BaZn3Sn4O12 (space group Im-3), N on O's site, in the growth that favours it most
functional: r2SCAN with HSE06 band edges
formation energy with Fermi level in mid gap: 2.84 eV

C₁₂H₂₆Br₂N₂O₂ (space group P1̄)
functional: r2SCAN+rVV10
nearest neighbours (H–O): 0.98 Å
nearest neighbours (H–N): 1.03 Å
nearest neighbours (C–H): 1.09 Å
nearest neighbours (H–Br): 2.22 Å

LiNa₂SbSeS₃ (space group Cm)
functional: DFT (r2SCAN)
volume: 24 Å³ per atom

K2NaAlAs2 (space group Ibam)
functional: r2SCAN+rVV10
mean Bader basin volume (K): 23.7 Å³
mean Bader basin volume (Na): 9.8 Å³
mean Bader basin volume (Al): 8.1 Å³
mean Bader basin volume (As): 47.2 Å³

Bi₂Ta₃Se₆ (space group P6₃/mcm)
functional: r2SCAN+rVV10
states at the Fermi level per eV per atom of its element (Bi 6s): 0.008
states at the Fermi level per eV per atom of its element (Bi 6p): 0.12
states at the Fermi level per eV per atom of its element (Ta 5d): 0.90
states at the Fermi level per eV per atom of its element (Se 4p): 0.11

Ni₅Rh₅Ir₂ (space group C2/m)
functional: DFT (r2SCAN)
magnetisation: 0.44 T
spin polarisation at Fermi level: 0.0 %

VO3 (space group C2/m), Cl substituting for O (site 4 of 6), 1 in 24
functional: rVV10
net spin moment of the cell: 5 μB
largest spin moment on one atom: 0.638 μB

Sc4HfTiCo6 (space group I4/mmm)
functional: SevenNet-0 (machine-learned potential)
lowest optical phonon at the zone centre (negative if imaginary): 18.99 cm⁻¹